DFT results

Calculations on the (112) surface of VNi5Cu2 (I4/mmm) (no spin) with RPBE yield an E_surf of 1.9 J m⁻².

With DFT (r2SCAN), we obtain for the (0001) surface of Mg2Ga (P-62c) (ending in half a plane of Ga over 3 Mg and, on the other side, ending in half a plane of Ga over Mg3Ga) a surface energy γ̄ (mean of top and bottom surfaces) of 0.83 J m⁻² and a mean surface stress (fxx + fyy)/2 (tension positive) of 0.7 N/m.

Calculations on Fe4Ni3 intermetallic (I4/mmm, #139) with DFT (r2SCAN) yield an average Bader volume of Fe of 11.2 Å^3 and an average Bader volume of Ni of 11.8 Å^3.

With r2SCAN+rVV10, we obtain for P4/mbm Nb3Si2(100) on Pm-3n Mo3Ge(100) an interface separation energy of 4.42 J m⁻², a shortest interatomic distance across the interface of 2.47 Å and a contact potential difference Φ(Nb3Si2) − Φ(Mo3Ge) of -0.618 eV.